Simulation summary

We ran the study of doping limits (r2SCAN, against HSE06's band edges) on zincblende MgTe and found that its depth of the n-type pinning level below the bottom of the conduction band is -0.12 eV and its p-type dopability limit above the valence band edge is 0.26 eV.
We ran the study of doping limits (r2SCAN, against HSE06's band edges) on MgTiN$_2$ in R$\bar{3}$m, No. 166 and found that its depth of the n-type pinning level below the bottom of the conduction band is -0.28 eV, its p-type dopability limit above the valence band edge is 0.81 eV and its lower of the n-type and p-type doping limits is -0.28 eV.
When CuZn$_2$InSe$_4$ in I$\bar{4}$2m, No. 121 is calculated with the study of doping limits (r2SCAN+rVV10, against HSE06's band edges), the depth of the n-type pinning level below the bottom of the conduction band is 0.28 eV and the p-type dopability limit above the valence band edge is 0.26 eV.
When CsAgZrTe$_3$ in P2$_1$/m, No. 11 is calculated with the study of doping limits (r2SCAN+rVV10, against HSE06's band edges), the depth of the n-type pinning level below the bottom of the conduction band is -0.28 eV, the p-type dopability limit above the valence band edge is -0.57 eV and the lower of the n-type and p-type doping limits is -0.57 eV.
When Na$_2$In$_2$SiS$_6$ in Cc, No. 9 is calculated with the study of doping limits (r2SCAN, against HSE06's band edges), the depth of the n-type pinning level below the bottom of the conduction band is 0.39 eV and the p-type dopability limit above the valence band edge is 1.01 eV.
When BaDy$_2$Te$_4$ in Pnma, No. 62 is calculated with the study of doping limits (r2SCAN, against HSE06's band edges), the depth of the n-type pinning level below the bottom of the conduction band is -0.755 eV and the p-type dopability limit above the valence band edge is -0.55 eV.
We ran the study of doping limits (r2SCAN+rVV10, against HSE06's band edges) on MgZnS$_2$ in P$\bar{4}$m2, No. 115 and found that its depth of the n-type pinning level below the bottom of the conduction band is 0.107 eV and its p-type dopability limit above the valence band edge is 0.16 eV.